DFT results

We ran r²SCAN+rVV10 on monoclinic C₇H₉NO₃ (No. 14) and found that its calculated minimum direct energy gap is 3.54 eV.